Simulation summary

cubic B6 Tl1 (space group Pm$\bar{3}$m) was studied in r2SCAN, where its magnetic moment equals 0.00 μB/formula unit.